DFT results

DFT (r2SCAN) run on Al4PAs3 [P3m1], Si on the As site (SiAs) (site 2 of 3), sublattice concentration 1/12 finished: substitution energy = 2.40 eV